Simulation summary

crystal, space group, theory, result
Ca8Ti7SiO24, I4/m, HSE, unit cell volume (Z = 2) 869.6 Å³; volume per atom 10.87 Å³
SnZrO3, Amm2, HSE, unit cell volume (10 atoms) 144.7 Å³
TbWC2, Pnma, r²SCAN, volume of the unit cell (16 atoms) 209.6 Å³
YB2C2, I4/mcm, GGA-PBEsol, volume of the conventional unit cell 199.8 Å³; number of formula units Z 4
CsNa2P, Pmmn, SCAN+rVV10, volume of the conventional unit cell 248.8 Å³; number of formula units Z 2; volume per atom 31.10 Å³
tantalum trialuminide, P4/mmm, PET-MAD-S 1.6 (machine-learned potential), unit cell volume 65.28 Å³; number of formula units Z 1
C16H24Cl4CuN2, C2, r2SCAN+D3(BJ), volume of the conventional unit cell (94 atoms) 987.6 Å³
ScCoC2, Amm2, r²SCAN, unit cell volume (8 atoms) 83.36 Å³; volume per atom 10.42 Å³
K3OsNb2O9, P4/mmm, r²SCAN, volume of the conventional unit cell 186.4 Å³; number of atoms in the cell 15; volume per atom 12.43 Å³
AgPt2Se3, P-3m1, r2SCAN+rVV10, unit cell volume 244.1 Å³; number of atoms in the cell 12; volume per atom 20.34 Å³
Ru4NiPt3P4, P-43m, SevenNet-0 (machine-learned potential), unit cell volume (12 atoms) 173.2 Å³
Ti2WN3, P-3m1, PET-OMat-S (machine-learned potential), cell volume (6 atoms) 58.88 Å³; volume per atom 9.814 Å³